{"compound": "Zn2Ta2VO8", "space_group": "C2/c", "method": "HSE06 hybrid DFT", "calculated band-gap energy [eV]": 2.33}
{"compound": "Ba3 Ge1 K1 Se3", "space_group": "I-43m", "system": "spin polarization neglected", "method": "r2SCAN meta-GGA", "calculated band-gap energy [eV]": 1.38}
{"compound": "F4 Li1 Mn1", "space_group": "P21/c", "method": "HSE06 hybrid DFT", "calculated band-gap energy [eV]": 3.73}
{"compound": "As2 Mn1 O8 Zr1", "space_group": "I-4m2", "method": "HSE06 hybrid DFT", "calculated band-gap energy [eV]": 4.28}
{"compound": "Au1 Cs2 I3 Rb2", "space_group": "Cmmm", "method": "evGW@r²SCAN", "calculated band-gap energy [eV]": 6.09}
{"compound": "Hf1 N6 Ti4 V1", "space_group": "P4/mmm", "method": "mBEEF", "calculated band-gap energy [eV]": 0.00}
{"compound": "Cs3KSe2", "space_group": "P-4m2", "method": "HSE06 hybrid DFT", "calculated band-gap energy [eV]": 2.58}
{"compound": "Co1 Cs1 F6 V1", "space_group": "P-1", "method": "HSE06 hybrid DFT", "calculated band-gap energy [eV]": 3.58}